Calculated properties

When YScS2Br2 (space group Pmm2) is calculated with r2SCAN+rVV10, the E$_{hull}$ is 26 meV per atom, the cohesive energy is 5.13 eV per atom and the calculated density is 3.62 g/cm^3.
When AgYTeSe (space group Cmm2) is calculated with PBEsol, the directionally averaged hole effective mass (harmonic mean) is 0.423 mₑ, the shear modulus (VRH average) is 24.16 GPa, the aggregate Young's modulus Y (VRH) is 62.60 GPa, the highest zone-center phonon frequency of the computed cell is 186.3 cm⁻¹, the Voigt-Reuss-Hill Poisson ratio ν$_{VRH}$ is 0.295 and the aggregate compressional wave velocity V$_P$ is 3.572 km s⁻¹.
When KCaBr3 (space group Pnma) is calculated with r2SCAN+rVV10, the u$_{rms}$(Br) along a at 298 K is 0.163 Å, the rms displacement of Br along the b axis at 298 K is 0.171 Å and the square root of the c-axis mean-square displacement (MSD) of Br at 298 K is 0.174 Å.
When α-hafnium oxide phosphate is calculated with r2SCAN, the B$_0$ is 92 GPa.
When amorphous C58Si42 at 2.608 g/cm³ is calculated with r2SCAN+rVV10 (remark: a learned potential made the glass), the c$_v$ (harmonic, 100 K) is 0.163 J g⁻¹ K⁻¹, the c$_v$ (harmonic, 150 K) is 0.337 J g⁻¹ K⁻¹, the c$_v$ (harmonic, 200 K) is 0.504 J g⁻¹ K⁻¹, the c$_v$ (harmonic, 250 K) is 0.649 J g⁻¹ K⁻¹, the c$_v$ (harmonic, 300 K) is 0.768 J g⁻¹ K⁻¹ and the c$_v$ (harmonic, 400 K) is 0.940 J g⁻¹ K⁻¹.
When Im-3m Cs(110) on I4/mmm Bi2O2Te(103) is calculated with r2SCAN+rVV10 with HSE06 band edges (remark: this method failed a lab check: a barrier's change between two metals on one substrate), the barrier height Φ$_{Bp}$ is 0.903 eV.
When CrVO4-type indium phosphate (space group Cmcm) is calculated with PBEsol, the enthalpy of formation is -2.0 eV per atom.
When MnI2 (space group C2/m) is calculated with TPSSh, the maximum site-projected spin moment is 4.481 μB. Measurements on MnI2 (trigonal, P-3m1) find an ordered moment of 4.6 μB (for Mn, 1.3 K).
We ran r2SCAN+U on BiNiO$_5$As (space group P-1) and found that its slope of E$_g$ versus pressure is -9.4 meV/GPa, its calculated V(dE_g/dV) is 0.69 eV, its calculated volume deformation potential of the minimum direct band gap is 1.30 eV, its d ln μ/d ln V of the magnetic moment μ is -0.01 and its bulk modulus is 73.3 GPa.
We ran vdW-DF on TaW2Mo (space group F-43m) and found that its density of states within about 0.2 eV of the Fermi energy is 0.446 states/eV per atom and its ⟨v$_F$⟩ is 7.468 10⁵ m/s.
We ran r2SCAN+rVV10 on the Al$_2$CdSiP$_4$(010) surface (space group Pc) and found that its valence band maximum below the vacuum level is 5.5 eV.
We ran r2SCAN on SrCaMg4 (space group F-43m) and found that its ω$_p$ is 4.68 eV, its root mean square (RMS) electron velocity on the Fermi surface is 5.71 ×10⁵ m/s and its ρλ is 14.6 ×10⁻¹⁶ Ω m².
We ran r2SCAN on SrRhH5 (space group Pbcm) and found that its E$_{hull}$ is 0.0 meV per atom, its cohesive energy is 3.23 eV per atom and its calculated density is 4.60 g/cm^3.
We ran r2SCAN on Bi$_2$SmLi$_3$ (space group P-3m1) and found that its Im ε$_{inter}$ at ħω = 3 eV is 14 and its Im ε$_{inter}$ at ħω = 5 eV is 10.
When Ba3BPS7 (space group Pnma) (at 300 K) is calculated with r2SCAN+rVV10, the lattice thermal conductivity κ$_L$ in the a direction is 0.65 W/mK, the lattice thermal conductivity along the b axis is 0.77 W/mK and the lattice thermal conductivity along [001] is 0.65 W/mK.
We ran r2SCAN on rock-salt gallium nitride (space group Fm-3m) and found that its average QTAIM charge of Ga is 1.76 e and its average QTAIM charge of N is -1.76 e.
We ran PET-OMat-S (machine-learned potential) on K$_4$H$_2$ClBr (space group P2/m) (+1.5% biaxial strain parallel to (001)) and found that its strain energy per atom is 1.008 meV per atom and its average in-plane stress (tensile positive) is 0.353 GPa.
We ran r2SCAN on CoVB$_2$ (space group Pnma) and found that its bare Drude plasma energy is 2.19 eV, its minimum principal-axis bare plasma energy ħω_p,min is 1.76 eV, its lowest bulk plasmon energy is 23.90 eV, its plasmonic figure of merit −ε′/ε″ at 633 nm is 0.03, its solar absorptance α$_s$ (opaque) is 41 % and its luminous transmittance of a 10 nm thick film is 23 %.
When CuMg$_4$Si (space group I422) is calculated with N12, the density of states within about 0.2 eV of the Fermi energy is 0.349 states/eV per atom.
When LaGe$_3$N$_5$ (space group P2$_1$2$_1$2$_1$) is calculated with r2SCAN, the Ge–N nearest-neighbor distance is 1.79 Å and the La–N nearest-neighbor distance is 2.45 Å.
When InAlCl6 (space group C2) is calculated with rVV10, the lowest zone-centre optic mode frequency (negative when imaginary) is 76.20 cm⁻¹.
We ran r2SCAN with HSE06 band edges on a substitutional Mg impurity at the Na site in PrNaO$_2$ (space group I4$_1$/amd) (optimal growth conditions for forming the defect) (remark: further charges may be stable) and found that its formation energy at the VBM for charge state +1 is -2.40 eV and its formation energy at the VBM for charge state -1 is 7.42 eV.
When W on V's site in β-AgVO3 (space group Cm) (site 2a at 0.42 0 0.64) is calculated with HSE06 (remark: further charges may be stable), the (+/0) charge transition level above the VBM is 1.82 eV and the (+/0) charge transition level below the CBM is 1.03 eV.
When Mg2GeS4 (space group Pnma) is calculated with r2SCAN, the enthalpy of formation is -1.2 eV per atom.